Calculated properties

| compound | symmetry | theory | volume [Å³/atom] |
|---|---|---|---|
| Cs2CdP2O7 | Pnma | r2SCAN | 18.9 |
| AlB4P4Sb | Imm2 | r2SCAN | 14.5 |